Task: estimate the DFT (r2SCAN) result for Au3PSe4 (space group P-3m1).
Answer: magnetization M 0.00 μ_B/atom

Task: estimate the DFT (r2SCAN) result for the (101) face of Sr5InGe2 (space group I4/mcm) (terminated by half a plane of In, with Sr beneath).
Answer: magnetization integrated within the sphere around each topmost In atom 0.62 μB

Q: What does DFT-PBEsol give for Ba3SrMg2P4 (space group Cm)?
A: The bulk modulus B0 is 43 GPa.

Q: What does PBE0 give for the H–N complex (H_{i}–N_{i}) in monoclinic hafnium dioxide (remark: H_i–N_i can rearrange into a lower defect)?
A: The transition level ε(3+/4+) measured from the VBM is 1.10 eV, the transition level ε(2+/3+) measured from the VBM is 2.18 eV and the transition level ε(0/2+) measured from the VBM is 2.46 eV.

Q: What does DFT (r2SCAN) give for UAuSn (space group P63/mmc)?
A: The nearest-neighbour Au–Sn distance is 2.74 Å and the nearest-neighbour U–Au distance is 3.33 Å.

Task: estimate the DFT (r2SCAN) result for Zr3Ti3Ge2P (space group P-62m) (remark: metallic, and in good metals electrons carry most of the heat).
Answer: bulk modulus divided by modulus of rigidity 1.55, compressional wave velocity 6.59 km/s, transverse speed of sound 3.88 km/s, mean sound speed 4.30 km/s, Debye temperature (ΘD) 492 K and glass limit of κ_lat 1.2 W m⁻¹ K⁻¹

Q: What does r2SCAN+D3(BJ) give for C10H12N2O8S2 (space group P-1) (under an applied pressure of 2 GPa)?
A: The a-axis lattice constant is 6.738 Å, the cell length b is 6.455 Å, the cell parameter along the c axis is 7.690 Å, the theoretical density is 1.864 g/cm^3, the mean nearest-neighbor separation is 1.182 Å and the distance from hydrogen to the closest atom in its first coordination shell is 1.036 Å.

Q: What does DFT (r2SCAN) give for Mg2VNi3Bi3 (space group Cc)?
A: The formation energy is -0.15 eV/atom.